Computed values

cubic C6Ni21Sb2 (Fm-3m) by PBE => cell volume 1154 Å³, number of formula units Z 4
rock salt lanthanum monosulfide by PBE => cell volume 204.9 Å³, number of formula units Z 4
Mg2AlSbN4 (Pmn21) by r²SCAN => cell volume (16 atoms) 200.6 Å³, volume per atom 12.54 Å³
cuprite-type silver(I) oxide by PBEsol => cell volume 104.1 Å³, number of atoms in the cell 6, volume per atom 17.35 Å³